1. K3Cd2SbO6 (No. 12), substitutional Ba impurity at the K site (BaK), 4g (0, 0.32, 0), in the defect's most favourable growth limit: r2SCAN with HSE06 band edges E_f(q = +1, E_F = E_VBM) -1.56 eV